Q: What does PET-MAD-S 1.6 (machine-learned potential) give for LuTaO4 in P-4m2?
A: The cell volume V (6 atoms) is 66.20 Å³ and the volume per atom is 11.03 Å³.

Task: estimate the GGA-PBEsol result for Au5 F8 In1 in I$\bar{4}$m2.
Answer: cell volume V 407.9 Å³ and number of formula units Z 2

Task: estimate the r²SCAN result for Cu12 Fe17 O40 Os1 in C2/m.
Answer: cell volume (Z = 2) 1477 Å³ and volume per atom 10.55 Å³

Q: What does r²SCAN+rVV10 give for Hf1 Mo1 Se2 Te2 in P3m1?
A: The cell volume (Z = 1) is 151.7 Å³.

Q: What does GGA-PBEsol give for Co2 Fe1 Ni1 in Pmm2?
A: The unit cell volume is 42.15 Å³ and the number of atoms in the cell is 4.

Q: What does r²SCAN give for Ag2 As3 Li7 in Cc?
A: The cell volume (48 atoms) is 721.9 Å³.

Q: What does GGA-PBEsol give for La7 O12 Y1 in Pm?
A: The conventional cell volume (Z = 1) is 301.5 Å³.

Q: What does PBE+D3(BJ) give for Au1 Cu1 Sn8 in C222?
A: The conventional cell volume (Z = 2) is 498.4 Å³.